Within r2SCAN meta-GGA, orthorhombic BiAuCs2 (space group Cmcm, no. 63) (+3% (100) biaxial strain, out-of-plane dimension fixed) (remark: doubtful) is found to have a hole effective mass (harmonic mean over directions) of 1.339 m_e.
tetragonal Ni9TiGe2 (space group P4/mmm, no. 123) was studied in r2SCAN meta-GGA, where its Fermi-level DOS projected onto Ti 3d orbitals (per eV per Ti atom) equals 0.096, its Fermi-level DOS projected onto Ni 3d orbitals (per eV per Ni atom) equals 0.52, its Fermi-level DOS projected onto Ge 4s orbitals (per eV per Ge atom) equals 0.019 and its Fermi-level DOS projected onto Ge 4p orbitals (per eV per Ge atom) equals 0.11.
Within r2SCAN meta-GGA, 3C-RuBaO3 is found to have a bulk elastic modulus of 176 GPa.
Within r2SCAN meta-GGA, triclinic KO8 (space group P1, no. 1) is found to have an average volume per atom of 16.5 Å³ per atom.
orthorhombic Sn3Pd4Sr2 (space group Cmce, no. 64) was studied in r2SCAN meta-GGA, where its E_f equals -0.71 eV/atom.
tetragonal ordered Sr0.8Ba0.2S (space group I4/mmm, no. 139) (in the Sr4PbS5 lattice) was studied in DFT (PBEsol) (remark: without LO-TO splitting), where its maximum zone-center phonon frequency (no LO-TO splitting) equals 273 cm-1.
trigonal V2SSe2Te (space group P3m1, no. 156) was studied in r2SCAN+D3(BJ), where its lowest Γ-point phonon frequency excluding acoustic modes (imaginary reported as negative) equals 23.31 cm-1.
Within r2SCAN meta-GGA, tetragonal Sn4GaPt3La2 (space group P-4m2, no. 115) is found to have a Fermi-level DOS projected onto La 5d orbitals (per eV per La atom) of 0.53, a Fermi-level DOS projected onto La 4f orbitals (per eV per La atom) of 0.10, a Fermi-level DOS projected onto Pt 5d orbitals (per eV per Pt atom) of 0.16, a Fermi-level DOS projected onto Ga 4s orbitals (per eV per Ga atom) of 0.093, a Fermi-level DOS projected onto Ga 4p orbitals (per eV per Ga atom) of 0.18 and a Fermi-level DOS projected onto Sn 5s orbitals (per eV per Sn atom) of 0.039.
Within r2SCAN meta-GGA, trigonal Al3Pd2Rh (space group P-3m1, no. 164) is found to have a L* value of 71, a CIELAB red-green coordinate a* of 12, a CIE 1976 b* coordinate of 17 and a CIE 1976 a,b chroma of 20.
Within r2SCAN meta-GGA, orthorhombic NiLa2B10 (space group Pbam, no. 55) is found to have a calculated energy band gap of 0.00 eV.
orthorhombic antiperovskite Ca3GeO (space group Pnma, no. 62) (300 K) was studied in r2SCAN meta-GGA, where its lattice thermal conductivity κ_L of an individual 100 nm crystallite along the a axis equals 2.7 W/mK, its intragrain lattice thermal conductivity along b for a grain size of 100 nm equals 2.4 W/mK and its lattice thermal conductivity κ_L of an individual 100 nm crystallite along the c axis equals 2.7 W/mK.
Within LAK, Cu3AsS4 (space group P-43m) (+2% uniaxial strain along [110], other dimensions held) is found to have a DOS within ~0.2 eV of E_F of 0.288 states/eV per atom.